Crystal & Symmetry & System & experiment & Functional & Static dielectric constant \\
\hline
monoclinic InGa$_2$AlAs$_4$ & #8 & constrained to the InGa$_2$AlP$_4$ lattice & - & r²SCAN & 12 \\
orthorhombic Li$_3$SbS$_3$ & #33 & - & - & r²SCAN & 12 \\
cubic AlNbO$_4$ & #216 & P = 2 GPa & AlNbO4 (C2/m) at ambient pressure: static permittivity = 12 (ceramic, microwave frequency) & PBEsol & 4 \\
tetragonal NaMg$_2$AlS$_4$ & #121 & - & - & r²SCAN+D3(BJ) & 6 \\